Simulation summary

| formula | symmetry | method | remark | result |
|---|---|---|---|---|
| RbMn2PO | I4mm | r2SCAN+rVV10 | - | cell volume V 192.9 Å³; number of formula units Z 2 |
| CaMg2Bi2 | P-3m1 | r²SCAN | - | cell volume V 150.4 Å³; number of atoms in the cell 5 |
| CsNbBr3 | P63/mmc | r2SCAN+rVV10 | - | cell volume V 312.1 Å³; number of formula units Z 2 |
| P2Se2S | P1 | r2SCAN+D4 | - | cell volume V 254.0 Å³; number of formula units Z 2 |
| stishovite (silica) | P4_2/mnm | PBEsol | - | cell volume V (6 atoms) 47.73 Å³ |
| Hg2SnSiAs4 | I-4 | r2SCAN+rVV10 | - | cell volume V 414.0 Å³; number of formula units Z 2 |
| ordered W0.5Mo1.5Nb | Amm2 | HSE06 | - | cell volume V 193.9 Å³; number of atoms in the cell 12 |
| IrBiS | P2_13 | HSE06 | - | cell volume V (12 atoms) 232.1 Å³; volume per atom 19.34 Å³ |
| Ag2Cu3Cl4Br | R3m | PBE | - | cell volume V (hexagonal axes) 692.4 Å³; number of atoms in the cell 30 |
| CaReB4 | Pbam | r²SCAN | - | cell volume V 247.4 Å³; number of atoms in the cell 24 |
| SnPb3Te4 | Pm-3m | PBEsol | - | cell volume V 262.7 Å³; number of atoms in the cell 8 |
| α-Hg3S2Cl2 | I2_13 | HSE06+D3 | - | cell volume V (Z = 4) 703.9 Å³ |
| La2Fe2O3S2 | I4/mmm | PBEsol | - | cell volume V (Z = 2) 278.4 Å³ |
| CuGa2SeS3 | P1 | r²SCAN | - | cell volume V (Z = 1) 148.6 Å³; volume per atom 21.23 Å³ |
| Mg2GeSiN4 | Pc | SevenNet-l3i5 (machine-learned potential) | - | cell volume V 183.7 Å³; number of formula units Z 2 |
| EuBaHfTiO6 | F-43m | CHGNet 0.3.0+D3(BJ) (machine-learned potential) | - | cell volume V 531.9 Å³; number of atoms in the cell 40 |
| NaCa2InF8 | Pmmm | r²SCAN | - | cell volume V 155.8 Å³; number of formula units Z 1; volume per atom 12.98 Å³ |
| BaPtGaSn2 | Fmm2 | r²SCAN | - | cell volume V 504.6 Å³; number of atoms in the cell 20 |
| WC-type niobium nitride | - | PBE | - | cell volume V (2 atoms) 21.87 Å³ |
| HfZrZn2Ga4 | I4/mmm | PET-OMat-S (machine-learned potential) | - | cell volume V 269.3 Å³; number of formula units Z 2 |
| ScInAlN3 | P3m1 | PBEsol | - | cell volume V 64.04 Å³; number of formula units Z 1 |
| In3GaAl4As8 | Pm | MACE-MPA-0 (machine-learned potential) | - | cell volume V 409.7 Å³; number of formula units Z 1; volume per atom 25.61 Å³ |
| monoclinic indium germanate | - | PET-OMAD-S (machine-learned potential) | - | cell volume V (22 atoms) 286.4 Å³; volume per atom 13.02 Å³ |
| ordered AlAs0.25Sb0.75 | I-42m | r²SCAN | - | cell volume V 443.8 Å³; number of atoms in the cell 16; volume per atom 27.74 Å³ |
| Rb2AlInBi2H2 | Pm | MACE-MPA-0 (machine-learned potential) | - | cell volume V 243.7 Å³; number of atoms in the cell 8; volume per atom 30.46 Å³ |
| titanium tin carbide MAX phase | - | PBE | - | cell volume V 120.5 Å³; number of formula units Z 2 |
| Al3NPAs | Cm | PET-OMAD-S (machine-learned potential) | - | cell volume V (Z = 2) 204.9 Å³ |
| CuF3 | R-3c | HSE06 | doubtful | cell volume V (hexagonal axes, Z = 6) 312.2 Å³ |
| GdCuMnGe2 | I-4m2 | HSE06 | - | cell volume V (Z = 2) 181.7 Å³; volume per atom 18.17 Å³ |
| Sr2TiPbO6 | Fm-3m | mBEEF | - | cell volume V (Z = 4) 541.3 Å³; volume per atom 13.53 Å³ |
| B2PAs | Pmc2_1 | PBEsol | - | cell volume V 99.97 Å³; number of atoms in the cell 8 |
| CaScSe2 | P4/mmm | PET-OMAD-S (machine-learned potential) | - | cell volume V (4 atoms) 87.79 Å³; volume per atom 21.95 Å³ |